First-principles data

CoPt₂ [Immm, No. 71], AFM ↑↓↑↓
functional: PBEsol+SOC
calculated band gap: 0.00 eV